First-principles data

When Ag8MnGa7O8SeS7 (space group P1, No. 1) is calculated with DFT-HSE06, the calculated band gap is 0.74 eV.
When YbAm2NbO6 (space group P21/c) is calculated with DFT-r2SCAN, the calculated band gap is 0.11 eV.
Experimentally, SbPO4 (P21/m) has a density of 4.45 g/cm³ (X-ray density). We ran r2SCAN+rVV10 on antimony(III) phosphate (SbPO4) (space group P21/m, No. 11) and found that its energy above hull is 0.0 meV/atom, its cohesive energy is 5.02 eV/atom, its density is 4.46 g/cm³ and its formation energy with spin-orbit coupling is -2.060 eV/atom.
When W on Pa's site in K3PaSn2S6 (space group C2/m) is calculated with r2SCAN+rVV10 with HSE06 band edges, the zero phonon line (hole capture at charge -1) is 1.08 eV, the relaxation energy (hole capture at charge -1) is 0.31 eV, the mean phonon energy (hole capture at charge -1) is 32 meV, the lower bound on the Huang Rhys factor (hole capture at charge -1) is 9.6, the classical barrier to nonradiative capture (hole capture at charge -1) is 0.49 eV and the emission peak if radiative (hole capture at charge -1) is 0.77 eV.